Simulation summary

Cd1 K1 Sn1 Te4 Tl1 (I222, orthorhombic)
functional: LDA
computed energy gap: 0.92 eV

As2 P1 Rb1 Zn4 (P4/mmm, tetragonal)
functional: r2SCAN shifted to the HSE06 gap
n∞: 3.09
electronic dielectric constant: 9.55
index of refraction at 589 nm: 3.54
Δn (long-wavelength limit): 0.128
refractive-index anisotropy at 589 nm: 0.154
photon energy hν at the 1 per micron onset of direct absorption: 1.86 eV